Simulation summary

Ag₂CdPdF₆ (C2/m); r2SCAN meta-GGA; formation energy from the elements -1.6 eV/atom
SrGaAl (P4/nmm); r2SCAN meta-GGA; formation energy from the elements -0.5 eV/atom
YSc₂In₂N₅ (I4/mmm); LAK (remark: doubtful: it includes the strain energy of another functional's geometry); formation energy from the elements -1.2 eV/atom
Co₄Rh (I4/m); r2SCAN meta-GGA; formation energy from the elements 0.0 eV/atom
MnIr₁₋ₓPdₓ (x = 0.5) (P4/mmm), disordered solid solution; r2SCAN meta-GGA; formation energy from the elements -0.5 eV/atom
Sr₃MgSe₄ (P4/mmm); r2SCAN meta-GGA; formation energy from the elements -2.1 eV/atom
Pd8CuP2 (C2/m); r2SCAN meta-GGA; formation energy from the elements -0.4 eV/atom
CoHf₄S₈ (C2/m); r2SCAN meta-GGA; formation energy from the elements -1.6 eV/atom